[r2SCAN+U] BaLa8CoSi6O26 [P1]: mean Bader basin volume (Ba) = 21.4 Å³, mean Bader basin volume (La) = 18.4 Å³, mean Bader basin volume (Co) = 10.6 Å³, mean Bader basin volume (Si) = 2.8 Å³, mean Bader basin volume (O) = 14.8 Å³
[r²SCAN] KErO₂(10-14) [R-3m, No. 166] (remark: 4f levels left out): surface ionization energy = 4.07 eV
[r²SCAN] Sr₆CdHf(BO₃)₆ [R-3, No. 148], calculated at 600 K: lattice thermal conductivity within one 100 nm grain (a) = 0.94 W/(m K), lattice thermal conductivity within one 100 nm grain (b) = 0.94 W/(m K), lattice thermal conductivity within one 100 nm grain (c) = 1.1 W/(m K)
[r2SCAN+U] NiCo(PO₄)₂ [P2₁/m, No. 11]: nearest neighbours (P–O) = 1.51 Å, nearest neighbours (Ni–O) = 1.86 Å, nearest neighbours (Co–O) = 1.93 Å
[r²SCAN] IrSbS₁₋ₓTeₓ (x = 0.5) [P2₁3, No. 198], random mixed crystal: mean nearest neighbour distances (Ir–S) = 2.55 Å, mean nearest neighbour distances (Ir–Te) = 2.63 Å, mean nearest neighbour distances (Sb–S) = 2.56 Å, mean nearest neighbour distances (Sb–Te) = 2.77 Å
[r²SCAN] HfMoSi [Pnma, No. 62]: density = 10.19 g/cm³, energy above competing phases = -64 meV/atom, cohesive energy = 6.32 eV/atom, states at Fermi level = 0.38 per eV per atom
[LC-ωPBE] Ge₂H₁₂B₂N₂ [P2₁/c, No. 14], P = 1 GPa: calculated band gap = 9.94 eV
[r²SCAN] CaPd₂Al₄ [P4₂/mnm, No. 136]: nearest neighbours (Pd–Al) = 2.55 Å, nearest neighbours (Ca–Pd) = 3.01 Å
[r2SCAN+rVV10] TlCrTe2 [P-3m1]: shear modulus = 22.4 GPa, Young's modulus = 57.5 GPa, Poisson ratio = 0.28, density = 7.47 g/cm³, hydrostatic bulk modulus = 44.1 GPa, universal anisotropy index = 0.30
[r2SCAN+rVV10 shifted to the HSE06 gap] C₄₀H₂₄F₄N₂O₈Rh₂ [P-1, No. 2]: calculated onset above band gap = 0.00 eV, onset of direct absorption at 10 per μm = 2.08 eV, efficiency of an ideal solar cell 0.5 μm thick by direct absorption = 13.6 %
[G0W0@r2SCAN, plus r2SCAN's shift by spin-orbit coupling] SrSn₂Se₄ [Fdd2, No. 43], r2SCAN+rVV10 optimized structure (remark: it relaxed far from the starting structure): calculated least direct gap = 2.24 eV
[r²SCAN] LaZr₂F₁₁ [Ibam, No. 72]: mean on site force constant (La) = 218 N/m, mean on site force constant (Zr) = 467 N/m, mean on site force constant (F) = 115 N/m